Simulation summary

Formula  Symmetry  Functional  Result
Ag3TeS4  I-42m  r2SCAN+rVV10  sulfur 3p band centre (filled states only, Fermi level at zero) -3.47 eV
Cu<sub>3</sub>InCr<sub>8</sub>S<sub>16</sub>  No. 160  r²SCAN  chromium 3d band centre (filled states only, Fermi level at zero) -2.35 eV; S 3p PDOS per atom integrated over occupied states 4.7; sulfur 3p band centre (filled states only, Fermi level at zero) -3.39 eV